We ran r2SCAN meta-GGA on Sc₂CoZn [Cmcm] and found that its elastic tensor component C44 is 44.6 GPa, its elastic tensor component C55 is 61.9 GPa and its elastic tensor component C66 is 66.3 GPa.

When MgRhZn [Amm2] is calculated with r2SCAN meta-GGA, the shortest Mg–Rh distance is 2.60 angstrom, the shortest Mg–Zn distance is 2.65 angstrom and the shortest Rh–Zn distance is 2.67 angstrom.

We ran r2SCAN meta-GGA on the (110) BaAu₂O₄ surface [I4₁/a] (terminated by half a plane of Au over O, from the bulk band edges) and found that its surface electron affinity (EA) is 3.59 eV.

When HfZr₂Pd₄As₄ [Pm] is calculated with r2SCAN meta-GGA, the G-modulus is 55.8 GPa, the Young modulus is 147 GPa, the Poisson's ratio (μ) is 0.32, the density is 9.04 g cm⁻³, the bulk modulus B is 133 GPa and the universal anisotropy is 0.21.

When RbCO₃ [R-3c] (-3.6% biaxial strain in (11-20), no Poisson relaxation) is calculated with HSE06 hybrid DFT, the computed band gap is 0.00 eV.

We ran r2SCAN+SOC on Ga₅SeS₄ [Immm] and found that its computed band gap is 0.00 eV.

We ran GFN1-xTB (tight binding) on GaB₄N₃P₂ [Imm2] (remark: doubtful) and found that its harmonic mean of the directional hole effective masses is 0.690 m_0.

When holes in CsAlBr4 [Pnma] is calculated with r2SCAN + SOC, the maximum power factor per unit relaxation time (PF/τ) at 300 K is 6.2 ×10¹⁰ W/(m K² s), the maximum power factor per unit relaxation time (PF/τ) at 600 K is 8.0 ×10¹⁰ W/(m K² s) and the maximum power factor per unit relaxation time (PF/τ) at 900 K is 8.5 ×10¹⁰ W/(m K² s).

We ran r2SCAN+rVV10 on the (010) surface of SiNF [Pmn21] (ending in F over Si) and found that its computed surface gap is 5.93 eV.

When K₃UV₂Se₆ [C2/m] is calculated with r2SCAN+rVV10 shifted to the HSE06 gap, the static refractive index n(0) is 2.78, the high-frequency dielectric constant is 7.70, the Δn(λ → ∞) is 0.629, the birefringence (λ = 589 nm) is 1.300 and the direct absorption onset at α = 1 μm⁻¹ is 1.41 eV.

When Ho₃ScO₆ [R-3] is calculated with r2SCAN shifted to the HSE06 gap, the static refractive index n(0) is 1.91, the high-frequency dielectric constant is 3.66, the refractive index at 589 nm is 1.94, the Δn(λ → ∞) is 0.007, the birefringence (λ = 589 nm) is 0.007 and the Abbe number V_d is 46.

When electrons trapped by the film itself in amorphous silicon-oxygen (33.3 at.% Si and 66.7 at.% O) is calculated with HSE06 hybrid DFT (remark: this method missed its lab check; a learned potential made the glass; HSE06 spreads holes too much in silica; only 2 of 6 sites gave a value), the spread (1σ) across sites of the vertical defect level above E_v for charge -1 to -2 is 0.49 eV.